OFR2 gives Ta5 V2 [R-3m] a density of states within about 0.2 eV of the Fermi level of 1.472 states/eV per atom.
r2SCAN+U gives SrMn2F6 [Pbcn] a lead of the best altermagnetic order over the best other of 0.0 meV per magnetic atom.
r2SCAN gives Br2 Ca7 H12 [P-6] an energy above hull of 7 meV/atom, a cohesive energy of 3.07 eV/atom and a density of 2.62 g/cm³.
r2SCAN+U predicts that C2 Li1 Mn1 O6 [P-1] has a hole mass (at 11° from b) of 6.2 m_e, a hole mass (at 16° from [1−11]) of 13 m_e and a hole mass (at 11° from [10−1]) of 37 m_e.
r2SCAN with HSE06 band edges predicts that Dy incorporated on the Ba sublattice (Dy_Ba) in Ba1 Ga2 Ge2 O8 [P21/c] (Δμ at the growth limit of lowest defect ΔH_f) (remark: further charges may be stable) has a formation energy with Fermi level in mid gap of 0.90 eV.
r2SCAN with HSE06 band edges predicts that interstitial Mg (Mg_i) in Mg3 N4 W1 [Pmn21] has an emission width at 300 K (hole capture at charge +1) of 0.63 eV.
HSE06 gives Ag on Te's site in Ag2TeS3 [Cc] a transition level below conduction band (+2/+1) of 2.04 eV, a transition level below conduction band (+1/0) of 1.90 eV, a transition level above valence band (0/-1) of 1.04 eV and a transition level below conduction band (0/-1) of 1.23 eV.
HSE06 with spin–orbit coupling gives electrons in Cu3PSe2S2 [Pmn21] a Seebeck coefficient at 600 K (doping 1e+18 per cm³) of -666 μV/K, a Seebeck coefficient at 600 K (doping 1e+19 per cm³) of -469 μV/K, a Seebeck coefficient at 600 K (doping 1e+20 per cm³) of -276 μV/K and a Seebeck coefficient at 600 K (doping 1e+21 per cm³) of -106 μV/K.
HSE06 with spin–orbit coupling gives n-type carriers in chalcopyrite MgGeSb2 a highest power factor over relaxation time (300 K) of 20 ×10¹⁰ W/(m K² s), a highest power factor over relaxation time (600 K) of 52 ×10¹⁰ W/(m K² s) and a highest power factor over relaxation time (900 K) of 76 ×10¹⁰ W/(m K² s).
r2SCAN predicts that ScHf2N2 [Immm] has a mean interband ε2 from 800 to 2500 nm of 20.
r2SCAN predicts that Co2 In3 La9 [P-3m1] has a resistivity times mean free path along worst axis of 31.1 ×10⁻¹⁶ Ω m².
HSE06 with spin–orbit coupling gives As4 Ni3 Pd1 Ti1 Zr2 [Pm] a undoped conductivity over relaxation time (best conducting, 300 K) of 29 ×10¹⁸ per Ω m s, a undoped conductivity over relaxation time (best conducting, 600 K) of 32 ×10¹⁸ per Ω m s, a undoped conductivity over relaxation time (best conducting, 900 K) of 38 ×10¹⁸ per Ω m s, a undoped conductivity over relaxation time (second, 300 K) of 20 ×10¹⁸ per Ω m s, a undoped conductivity over relaxation time (second, 600 K) of 21 ×10¹⁸ per Ω m s and a undoped conductivity over relaxation time (second, 900 K) of 24 ×10¹⁸ per Ω m s.
r2SCAN gives Si2 Sn1 Y2 [P4/mbm] a wavelength (dip in reflectance) of 460 nm and a reflectance (dip in reflectance) of 49 %.
r2SCAN+D3(BJ) predicts that Cd1 Cl3 F1 K2 [Immm] has a mean electron mass of 0.48 m_e.
r2SCAN gives Ge2 Mo1 Ti2 [P4/mbm] a shear modulus of 87 GPa and a Young's modulus of 223 GPa.
r2SCAN+rVV10 predicts that GeSbS [P2221] has a shear modulus of 17 GPa and a Young's modulus of 42 GPa.
HSE06 gives a vacancy–W defect pair (V_Zr–W_Hf) in Hf1 O4 Zr1 [Pc] (ordered alloy structure) (remark: a level of W_Hf–v_Zr may be missing) a metastable transition level above valence band (-5/-6) of 5.38 eV and a metastable transition level below conduction band (-5/-6) of 0.21 eV.
r2SCAN+U gives F6 Ni1 Si1 [R-3] a rms displacement along one axis at 0 K (Ni) of 0.040 Å, a rms displacement along one axis at 0 K (Si) of 0.041 Å and a rms displacement along one axis at 0 K (F) of 0.058 Å.
r2SCAN gives Ba1 F6 Ru1 [R-3m] (remark: has imaginary modes) a most imaginary phonon frequency of -57 cm-1, a highest phonon frequency of 649 cm-1 and a highest longitudinal phonon frequency at gamma of 645 cm-1.
Experiment gives O3 Ru1 Sr1 (orthorhombic) a saturation moment per atom of 0.28 μB (low temperature). r2SCAN gives O3 Ru1 Sr1 [R-3c] a net moment of 0.4 μB/atom.
HSE06 with spin–orbit coupling predicts that p-type transport in O2 Te1 [P-1] has a highest power factor over relaxation time (300 K) of 17 ×10¹⁰ W/(m K² s), a highest power factor over relaxation time (600 K) of 21 ×10¹⁰ W/(m K² s) and a highest power factor over relaxation time (900 K) of 21 ×10¹⁰ W/(m K² s).
PBEsol gives Cu6 Ge1 Ni1 [Amm2] a volume of 12 Å³/atom.
r2SCAN predicts that Ba2 Pd9 Sr1 [R-3m] has a nearest neighbours (Pd–Pd) of 2.71 Å, a nearest neighbours (Ba–Pd) of 3.19 Å and a nearest neighbours (Sr–Pd) of 3.19 Å.
r2SCAN predicts that Cs2 F4 Mg1 [I4/mmm] has a shear modulus of 18.7 GPa, a Young's modulus of 48.2 GPa, a Poisson ratio of 0.29, a density of 4.72 g/cm³, a hydrostatic bulk modulus of 36.8 GPa and a universal anisotropy index of 1.1.
r2SCAN predicts that Co1 Ga2 Mg8 [C2/m] has a volume of 20 Å³/atom.
PBEsol gives Ca4 Cl5 P1 [C2/m] (+2% [100] uniaxial strain) an energy relative to the unstrained cell of 2.017 meV/atom and a uniaxial stress, positive in tension of 1.169 GPa.
HSE06 with spin–orbit coupling gives p-type transport in Ag1 Cu1 Sn1 Te4 Zn1 [I-4] a Seebeck coefficient at 600 K (doping 1e+18 per cm³) of -18 μV/K, a Seebeck coefficient at 600 K (doping 1e+19 per cm³) of 285 μV/K, a Seebeck coefficient at 600 K (doping 1e+20 per cm³) of 153 μV/K and a Seebeck coefficient at 600 K (doping 1e+21 per cm³) of 56 μV/K.
r2SCAN+rVV10 with HSE06 band edges predicts that interstitial S (S_i) in Cd1 S1 [P63mc] (Δμ at the growth limit of lowest defect ΔH_f) has a formation energy with Fermi level in mid gap of 1.52 eV.
r2SCAN+U predicts that a Co1 O6 Ru1 Sr1(10-11) slab [P312] (top layer a half-occupied layer of O, then Co, from the bulk band edges) has a surface electron affinity of 5.2 eV.
r2SCAN+U predicts that NaUBr6 [C2] has an energy above hull of 12 meV/atom and a density of 4.24 g/cm³.
PBEsol gives a neutral H interstitial (H_i) in Al1 Cu1 F6 [R-3] (relative to the pure elements, supercell of 32 atoms) a defect formation energy of -2.0 eV.
r2SCAN+U+rVV10 gives Al2 Br4 I4 Mn1 [C2/m] a sizes of spin moments (with spin-orbit coupling, Mn) of 4.59 μB.